Calculated properties

At the CAM-B3LYP level, orthorhombic Li2NaSb (space group Amm2) shows a unit cell volume (Z = 2) of 237.3 Å³ and a volume per atom of 29.66 Å³.